Computed values

formula, space group, system, method, remark, result
MoLiRbO₄, "Cc, monoclinic", substitutional Ni impurity at the Li site (Ni_Li), r2SCAN with HSE06 band edges, -, number of unpaired spins in charge state +2 3; number of unpaired spins in charge state +1 2; number of unpaired spins in charge state 0 1; number of unpaired spins in charge state -1 0.00
amorphous Ta0.6Zr0.4O2.3 on 4H-SiC, -, -, r2SCAN with hybrid band edges, a learned potential made the glass, band offset VBM(4H-SiC) − VBM(Ta₀.₆Zr₀.₄O₂.₃) 2.037 eV